Calculations on neutral antisite Ta on the Hf sublattice (site 1 of 2) in Hf3TaSe8 (P-3m1) (36-atom supercell) with LDA yield a density of states within about 0.4 eV of the Fermi level of 0.334 states/eV per atom.
Calculations on ordered BaZn0.75Cd0.25Sn (Imm2) with HSE06 yield a density of states within about 0.4 eV of the Fermi level of 0.218 states/eV per atom.